{"compound": "As2BaO6", "space_group": "P-31m", "method": "r2SCAN shifted to the HSE06 gap", "refractive index at long wavelengths": 1.80, "electronic permittivity": 3.25, "refractive index at 589 nm": 1.82, "birefringence at long wavelengths": 0.016, "birefringence at 589 nm": 0.018, "Abbe number": 53}
{"compound": "Na4ThMo4O16", "space_group": "I41/a", "method": "r2SCAN shifted to the HSE06 gap", "refractive index at long wavelengths": 1.89, "electronic permittivity": 3.56, "refractive index at 589 nm": 1.93, "birefringence at long wavelengths": 0.012, "birefringence at 589 nm": 0.012, "Abbe number": 30}